cubic Y2O3 (Ia-3), Hf on Y's site next to a vacancy of Y | HSE (remark: the host may rearrange around Hf_Y–v_Y(+2); shallow levels aren't counted) | highest stable charge state q$_{max}$ 2 e
baddeleyite-type niobium oxynitride (P2$_{1}$/c, monoclinic), (11$\bar{1}$) slab, outermost layer O, subsurface N | r²SCAN | position of filled surface states above the valence band edge 0.16 eV | mean in-plane tensile surface stress 4.4 N/m
γ-aluminum oxide hydroxide (Cmc2$_{1}$, orthorhombic) | r²SCAN+rVV10 | P$_{sp}$ 24.5 μC cm⁻² | ferroelectric switching barrier (upper bound) 34.2 meV per atom | polar double-well depth (upper bound) 34.2 meV per atom | ideal polarisation reversal field (upper limit) 44.0 MV/cm | energy of the nonpolar reference structure relative to the polar phase 34.2 meV per atom
MgYCu3Ag (R3m) | HSE | lowest optical phonon frequency at Γ (imaginary shown as negative) 88.23 cm⁻¹